First-principles data

Compound, Space group, Functional, Result
orthorhombic GeS, "Pnma, orthorhombic", rev-vdW-DF2, unit-cell volume (Z = 4) 167.4 Å³; volume per atom 20.92 Å³
BaLiGe2, "Pnma, orthorhombic", r²SCAN, unit-cell volume 411.0 Å³; number of atoms in the cell 16